We ran HSE06 hybrid DFT on AlTe2Br4 [I4/mmm] (carriers: electrons) and found that its HSE06 conduction-band effective mass in the light-mass direction is 0.63 m_0, its assured DOS mass md* for electrons from HSE06 is 2.49 m_0, its electron complexity factor (HSE06) is 4.3, its assured Fermi surface complexity factor for electrons from HSE06 is 4.3, its min[E_CB2(k) − E_CB1(k)] for k near the CBM (HSE06) is 0.64 eV and its minimum vertical separation between the two lowest conduction bands near the CBM (HSE06, up to 5 eV) is 0.64 eV.